At the mBEEF level, orthorhombic Sr2BaO3 (space group Cmcm, no. 63) shows a hole conductivity effective mass (directional harmonic mean) of 0.949 m0 and a ΔH_mix relative to BaO (P63/mmc) and SrO (P63/mmc) of 15.27 meV per atom.

According to DFT-PBEsol, cubic GaCo6MgC2 (space group Fm-3m, no. 225) ((111)-layered antiferromagnetic order) has a density of 7.703 g/cc and an average nearest-neighbor distance of 2.006 Å.

At the r2SCAN+rVV10 level, P6/mmm YSi2(11-20) on Ibam Ba2ZnAs2(010) shows a shortest distance across the interface of 2.51 Å and a dipole-induced potential shift at the interface of 1.45 eV.

At the DFT (r2SCAN) level, monoclinic GaY4Se2S (space group P2/m, no. 10) shows an elastic stiffness C46 of 21.1 GPa.

According to r2SCAN+rVV10, triclinic NaBrO2·3H2O (space group P-1, no. 2) has a G-modulus of 9.6 GPa, an elastic modulus of 25.0 GPa, a Poisson coefficient of 0.31, a density of 2.38 g/cc, a bulk modulus of 20.2 GPa and a universal elastic anisotropy (A_U) of 0.88.

At the hybrid DFT (HSE06) level, triclinic Pt2Ta3ZrGe4 (space group P-1, no. 2) (remark: doubtful: it includes the strain energy of another functional's geometry) shows an energy relative to the Cm ordering of -9.750 meV per atom.

According to hybrid DFT (HSE06), monoclinic cesium sulfamate (space group P21/c, no. 14) has a calculated smallest direct gap of 7.05 eV and a calculated E_g (with SOC) of 7.03 eV.

According to DFT (r2SCAN), the (100) surface plane of orthorhombic CaHOF (space group Pmn21, no. 31) (10.6 Å slab) has a surface EA of 1.1 eV.

According to hybrid DFT (HSE06), monoclinic YCe3La2N6 (space group C2/m, no. 12) has a calculated band gap of 0.0 eV.

According to PET-OMat-S (machine-learned potential), hexagonal SnTiCu (space group P63mc, no. 186) has a cell volume per atom of 17 Å³ per atom.

At the DFT (r2SCAN) level, monoclinic MoSr3O6 (space group P21/c, no. 14) (ε_biax = -1% in the (100) plane) shows a longest O–neighbour distance in the first coordination sphere of 1.940 Å and an ε_zz (z normal to the (100) plane) of 1.240 %.

At the DFT (r2SCAN) level, orthorhombic ScY3P4 (space group Cmmm, no. 65) shows an ε_2 at 3 eV excluding the intraband (Drude) term of 9.7 and an ε_2 at 5 eV excluding the intraband (Drude) term of 7.8.